Calculated properties

ZnTiO3 (zinc metatitanate) in R32 by MACE-MPA-0 (machine-learned potential) -> volume of the unit cell (hexagonal axes, 30 atoms) 323.8 Å³
HoYCBr2 in P3m1 by r²SCAN+rVV10 -> volume of the conventional unit cell (Z = 1) 117.0 Å³
rocksalt scandium monocarbide in Fm-3m by MACE-MPA-0 (machine-learned potential) -> volume of the conventional unit cell (Z = 4) 102.7 Å³
RuTaO4 in Cmmm by PBEsol -> unit cell volume 133.0 Å³, number of formula units Z 2
NbIrZn in Cmcm by BEEF-vdW -> cell volume 193.8 Å³, number of atoms in the cell 12
HfZr2N3 in P-3m1 by PBEsol -> unit cell volume (6 atoms) 70.00 Å³
YSF (yttrium fluorosulfide) in Pnma by HSE06 -> unit cell volume (12 atoms) 246.7 Å³, volume per atom 20.56 Å³
beta-WB in Cmcm by TM -> conventional cell volume 82.60 Å³, number of formula units Z 4, volume per atom 10.33 Å³